{"formula": "ScCo2B2 (scandium cobalt boride)", "sg": "I4/mmm", "xc": "r²SCAN", "shear modulus μ [GPa]": 139, "tensile modulus [GPa]": 334, "Poisson ratio (ν)": 0.20, "calculated density [g/cc]": 6.07, "bulk modulus (K) [GPa]": 180, "A^U": 0.43}
{"formula": "RbIn5S8 (rubidium indium sulfide)", "sg": "C2/m", "xc": "r²SCAN", "remark": "has imaginary modes", "largest imaginary phonon frequency [cm^-1]": -20, "maximum phonon frequency [cm^-1]": 359, "highest zone-centre LO frequency [cm^-1]": 359}